Simulation summary

Within r2SCAN, orthorhombic La$_3$Pd$_2$Si$_3$ [Cmcm] is found to have a states at the Fermi level per eV per atom of its element (La 5d) of 0.44, a states at the Fermi level per eV per atom of its element (La 4f) of 0.071, a states at the Fermi level per eV per atom of its element (Pd 4d) of 0.23 and a states at the Fermi level per eV per atom of its element (Si 3p) of 0.53.
Within r2SCAN, Y2Sc2C3 [C2/m] is found to have a states at the Fermi level per eV per atom of its element (Y 4d) of 0.081, a states at the Fermi level per eV per atom of its element (Sc 3d) of 0.069 and a states at the Fermi level per eV per atom of its element (C 2p) of 0.13.
Within r2SCAN, orthorhombic LaZnGa$_2$ [Pnma] is found to have a states at the Fermi level per eV per atom of its element (La 5d) of 0.65, a states at the Fermi level per eV per atom of its element (La 4f) of 0.082, a states at the Fermi level per eV per atom of its element (Zn 3d) of 0.012, a states at the Fermi level per eV per atom of its element (Ga 4s) of 0.024 and a states at the Fermi level per eV per atom of its element (Ga 4p) of 0.28.
Within r2SCAN, monoclinic CoMnS$_4$ [P2$_1$/c] is found to have a states at the Fermi level per eV per atom of its element (Co 3d) of 0.32, a states at the Fermi level per eV per atom of its element (Mn 3d) of 0.35 and a states at the Fermi level per eV per atom of its element (S 3p) of 0.094.
Within r2SCAN, monoclinic Ni$_2$RuRh [Cm] is found to have a states at the Fermi level per eV per atom of its element (Ni 3d) of 0.97, a states at the Fermi level per eV per atom of its element (Ru 4d) of 1.08 and a states at the Fermi level per eV per atom of its element (Rh 4d) of 0.84.
Within r2SCAN, monoclinic Sr$_3$CuSn$_3$ [C2/m] is found to have a states at the Fermi level per eV per atom of its element (Sr 4d) of 0.24, a states at the Fermi level per eV per atom of its element (Cu 3d) of 0.12, a states at the Fermi level per eV per atom of its element (Sn 5s) of 0.015 and a states at the Fermi level per eV per atom of its element (Sn 5p) of 0.35.
Within r2SCAN, cubic Nb$_6$WRh [Pm$\bar{3}$] is found to have a states at the Fermi level per eV per atom of its element (Nb 4d) of 0.76, a states at the Fermi level per eV per atom of its element (W 5d) of 0.81 and a states at the Fermi level per eV per atom of its element (Rh 4d) of 0.36.
D022 HfAl$_3$ [I4/mmm] was studied in r2SCAN, where its states at the Fermi level per eV per atom of its element (Hf 5d) equals 0.67 and its states at the Fermi level per eV per atom of its element (Al 3p) equals 0.13.
cubic Sc$_6$In$_2$O [Fm$\bar{3}$m] was studied in r2SCAN, where its states at the Fermi level per eV per atom of its element (Sc 3d) equals 0.97, its states at the Fermi level per eV per atom of its element (In 5s) equals 0.003, its states at the Fermi level per eV per atom of its element (In 5p) equals 0.099 and its states at the Fermi level per eV per atom of its element (O 2p) equals 0.064.
tetragonal LaCuAl$_5$ [P4/mmm] was studied in r2SCAN, where its states at the Fermi level per eV per atom of its element (La 5d) equals 0.38, its states at the Fermi level per eV per atom of its element (La 4f) equals 0.11, its states at the Fermi level per eV per atom of its element (Cu 3d) equals 0.12 and its states at the Fermi level per eV per atom of its element (Al 3p) equals 0.23.
monoclinic V$_3$WMo$_3$ [P2$_1$/m] was studied in r2SCAN, where its states at the Fermi level per eV per atom of its element (V 3d) equals 0.63, its states at the Fermi level per eV per atom of its element (W 5d) equals 0.30 and its states at the Fermi level per eV per atom of its element (Mo 4d) equals 0.32.
orthorhombic Hf$_3$SiC [Cmcm] was studied in r2SCAN, where its states at the Fermi level per eV per atom of its element (Hf 5d) equals 0.65, its states at the Fermi level per eV per atom of its element (Si 3p) equals 0.17 and its states at the Fermi level per eV per atom of its element (C 2p) equals 0.092.
Within r2SCAN, Nb3Rh3Pd2 [Immm] is found to have a states at the Fermi level per eV per atom of its element (Nb 4d) of 0.88, a states at the Fermi level per eV per atom of its element (Rh 4d) of 0.58 and a states at the Fermi level per eV per atom of its element (Pd 4d) of 0.27.
Within r2SCAN, monoclinic Ba$_6$Au$_3$Sb [P2$_1$/m] is found to have a states at the Fermi level per eV per atom of its element (Ba 5d) of 0.64, a states at the Fermi level per eV per atom of its element (Au 5d) of 0.020, a states at the Fermi level per eV per atom of its element (Sb 5s) of 0.020 and a states at the Fermi level per eV per atom of its element (Sb 5p) of 0.22.
Within r2SCAN, tetragonal Ni$_2$MnAl [P4/mmm] is found to have a states at the Fermi level per eV per atom of its element (Ni 3d) of 0.32, a states at the Fermi level per eV per atom of its element (Mn 3d) of 0.20 and a states at the Fermi level per eV per atom of its element (Al 3p) of 0.25.
Within r2SCAN+rVV10, orthorhombic Ba$_2$SnSbTe$_5$ [Cmc2$_1$] is found to have a states at the Fermi level per eV per atom of its element (Te 5p) of 0.19.
Within r2SCAN, orthorhombic Pd$_5$Al$_3$ [Pbam] is found to have a states at the Fermi level per eV per atom of its element (Pd 4d) of 0.27 and a states at the Fermi level per eV per atom of its element (Al 3p) of 0.36.
hexagonal ScPtGe [P6$_3$mc] was studied in r2SCAN, where its states at the Fermi level per eV per atom of its element (Sc 3d) equals 0.64, its states at the Fermi level per eV per atom of its element (Pt 5d) equals 0.32, its states at the Fermi level per eV per atom of its element (Ge 4s) equals 0.018 and its states at the Fermi level per eV per atom of its element (Ge 4p) equals 0.45.
monoclinic Ba$_2$Au$_2$In [C2/c] was studied in r2SCAN, where its states at the Fermi level per eV per atom of its element (Ba 5d) equals 0.66, its states at the Fermi level per eV per atom of its element (Au 5d) equals 0.079, its states at the Fermi level per eV per atom of its element (In 5s) equals 0.037 and its states at the Fermi level per eV per atom of its element (In 5p) equals 1.07.
tetragonal FeTiO$_4$ [I$\bar{4}$m2] was studied in r2SCAN+U, where its states at the Fermi level per eV per atom of its element (Fe 3d) equals 0.077, its states at the Fermi level per eV per atom of its element (Ti 3d) equals 0.015 and its states at the Fermi level per eV per atom of its element (O 2p) equals 0.061.
Within r2SCAN, Ca2Mg4Zn3 [C2/m] is found to have a states at the Fermi level per eV per atom of its element (Ca 3d) of 0.55 and a states at the Fermi level per eV per atom of its element (Zn 3d) of 0.005.
tetragonal BaAg$_6$Se$_4$ [I4/mmm] was studied in r2SCAN, where its states at the Fermi level per eV per atom of its element (Ag 4d) equals 0.005, its states at the Fermi level per eV per atom of its element (Ba 5d) equals 0.001 and its states at the Fermi level per eV per atom of its element (Se 4p) equals 0.020.
orthorhombic CeCoGe$_2$ [Cmcm] was studied in r2SCAN, where its states at the Fermi level per eV per atom of its element (Ce 5d) equals 0.38, its states at the Fermi level per eV per atom of its element (Ce 4f) equals 1.77, its states at the Fermi level per eV per atom of its element (Co 3d) equals 0.69, its states at the Fermi level per eV per atom of its element (Ge 4s) equals 0.021 and its states at the Fermi level per eV per atom of its element (Ge 4p) equals 0.17.
Within r2SCAN, Ra5Al5Pb [P-6m2] is found to have a states at the Fermi level per eV per atom of its element (Ra 6d) of 0.39, a states at the Fermi level per eV per atom of its element (Al 3p) of 0.30, a states at the Fermi level per eV per atom of its element (Pb 6s) of 0.013 and a states at the Fermi level per eV per atom of its element (Pb 6p) of 0.23.
Within r2SCAN, cubic ZnTi$_2$Se$_4$ [Fd$\bar{3}$m] is found to have a states at the Fermi level per eV per atom of its element (Zn 3d) of 0.006, a states at the Fermi level per eV per atom of its element (Ti 3d) of 1.27 and a states at the Fermi level per eV per atom of its element (Se 4p) of 0.10.
orthorhombic Zr$_2$Tc [Cmcm] was studied in r2SCAN, where its states at the Fermi level per eV per atom of its element (Zr 4d) equals 0.64 and its states at the Fermi level per eV per atom of its element (Tc 4d) equals 0.39.
Sr12Ag6Al [Im-3] was studied in r2SCAN, where its states at the Fermi level per eV per atom of its element (Sr 4d) equals 0.74, its states at the Fermi level per eV per atom of its element (Ag 4d) equals 0.020 and its states at the Fermi level per eV per atom of its element (Al 3p) equals 1.24.
Fe2Co3Pt [P-1] was studied in r2SCAN, where its states at the Fermi level per eV per atom of its element (Fe 3d) equals 0.49, its states at the Fermi level per eV per atom of its element (Co 3d) equals 0.65 and its states at the Fermi level per eV per atom of its element (Pt 5d) equals 0.24.
Within r2SCAN, Co3RhIr12 [P4/mmm] is found to have a states at the Fermi level per eV per atom of its element (Co 3d) of 0.80, a states at the Fermi level per eV per atom of its element (Rh 4d) of 0.82 and a states at the Fermi level per eV per atom of its element (Ir 5d) of 0.79.
Within r2SCAN, tetragonal ordered Hf$_{0.5}$Ti$_{0.5}$Rh [P4/mmm] is found to have a states at the Fermi level per eV per atom of its element (Hf 5d) of 1.22, a states at the Fermi level per eV per atom of its element (Ti 3d) of 1.06 and a states at the Fermi level per eV per atom of its element (Rh 4d) of 0.41.
orthorhombic Y$_3$Mg$_2$RhPt$_2$Zn [Amm2] was studied in r2SCAN, where its states at the Fermi level per eV per atom of its element (Y 4d) equals 0.78, its states at the Fermi level per eV per atom of its element (Rh 4d) equals 0.33, its states at the Fermi level per eV per atom of its element (Pt 5d) equals 0.13 and its states at the Fermi level per eV per atom of its element (Zn 3d) equals 0.006.
hexagonal Ba$_2$CuZnSn$_2$ [P$\bar{6}$m2] was studied in r2SCAN, where its states at the Fermi level per eV per atom of its element (Ba 5d) equals 0.23, its states at the Fermi level per eV per atom of its element (Cu 3d) equals 0.14, its states at the Fermi level per eV per atom of its element (Zn 3d) equals 0.010, its states at the Fermi level per eV per atom of its element (Sn 5s) equals 0.012 and its states at the Fermi level per eV per atom of its element (Sn 5p) equals 0.69.